Computed values

| Crystal | Symmetry | Method | Result |
|---|---|---|---|
| C9H8BrIOSe | P21 | r2SCAN+rVV10 | cell volume V (Z = 2) 546.0 Å³; volume per atom 13.00 Å³ |
| O4PuV | I41/amd | r²SCAN | cell volume V 342.0 Å³; number of atoms in the cell 24 |